Calculated properties

## InGa$_2$Al$_3$As$_4$Sb$_2$ in No. 8
DFT-PBEsol results
volume of the unit cell (24 atoms): 613.6 Å³

## Sn$_2$S$_3$Te in No. 6
BEEF-vdW results
unit cell volume: 169.0 Å³
number of formula units Z: 1

## BaSb2 in P6/mmm
PET-MAD-S 1.6 (machine-learned potential) results
volume of the unit cell (3 atoms): 110.1 Å³

## HfPd$_2$Au in No. 139
PET-OMat-S (machine-learned potential) results
volume of the conventional unit cell: 134.3 Å³
number of atoms in the cell: 8

## TaNbTe8 in P422
DFT-PBE results
unit cell volume: 302.0 Å³
number of formula units Z: 1

## Cd$_2$HgZnTe$_4$ in No. 8
DFT-HSE06 results
conventional cell volume: 538.4 Å³
number of atoms in the cell: 16

## La2Pt2Pb in P4/mbm
DFT-PBE results
unit-cell volume (10 atoms): 256.2 Å³

## simple cubic Si
DFT-PBE results
unit cell volume (1 atom): 16.18 Å³

## YPd2Si2 in I4/mmm
DFT-r2SCAN results
unit cell volume (10 atoms): 169.6 Å³

## Cd$_4$Se$_3$Te in No. 156
DFT-PBEsol results
cell volume (8 atoms): 235.4 Å³
volume per atom: 29.42 Å³

## Sr$_2$IrCoSi$_2$ in No. 115
SevenNet-0 (machine-learned potential) results
remark: doubtful: it relaxed to a cell whose proportions differ from the given one's by over 8%
volume of the conventional unit cell: 135.1 Å³
number of formula units Z: 1

## Au$_2$Sn$_3$ in No. 167
PET-MAD-S 1.6 (machine-learned potential) results
cell volume (hexagonal axes): 754.6 Å³
number of atoms in the cell: 30
volume per atom: 25.15 Å³

## Ho$_3$TlC in No. 221
r2SCAN+rVV10 results
unit cell volume: 113.6 Å³
number of atoms in the cell: 5

## Zn16SnSi7O32 in I-4
r2SCANh results
unit cell volume: 1286 Å³
number of formula units Z: 2

## CoPt2Fe2 in I4mm
DFT-HSE06 results
volume of the conventional unit cell: 136.4 Å³
number of atoms in the cell: 10

## Ca$_3$Cu$_7$Mg$_2$ in No. 166
N12 results
volume of the unit cell (hexagonal axes): 635.6 Å³
number of formula units Z: 3

## Fe2Pd6CuAg in Cm
PET-OMat-S (machine-learned potential) results
unit cell volume (20 atoms): 293.5 Å³

## TaSiC$_2$ in No. 31
DFT-PBEsol results
conventional cell volume (8 atoms): 96.21 Å³
volume per atom: 12.03 Å³

## Mo$_4$Fe in No. 87
SevenNet-l3i5 (machine-learned potential) results
cell volume V: 150.1 Å³
number of formula units Z: 2

## LiCd2GaSe3S in P1
DFT-HSE06 results
conventional cell volume: 405.7 Å³
number of atoms in the cell: 16

## AlGaAs$_2$ in No. 156
DFT-r2SCAN results
unit-cell volume: 91.31 Å³
number of formula units Z: 1
volume per atom: 22.83 Å³

## Rb3Al2GaBi3H3 in R3
DFT-PBEsol results
volume of the unit cell (hexagonal axes, Z = 3): 984.1 Å³

## Mg$_2$BeTe$_3$ in No. 9
MACE-MPA-0 (machine-learned potential) results
unit cell volume: 724.1 Å³
number of atoms in the cell: 24

## MgAl$_2$ in No. 164
DFT-r2SCAN results
conventional cell volume: 53.74 Å³
number of atoms in the cell: 3
volume per atom: 17.91 Å³